DFT results

## DyY2PdIn5 [Amm2]
PBEsol results
remark: another spin order may be lower
total magnetic moment per formula unit: 4.63 μB

## Y6CoBi2 [P-62m]
r2SCAN results
total magnetic moment per formula unit: 3.48 μB

## SrSnN2 [R-3m]
r2SCAN+rVV10 results
total magnetic moment per formula unit: 0.00 μB

## AcSCl [R-3m]
r2SCAN results
total magnetic moment per formula unit: 0.00 μB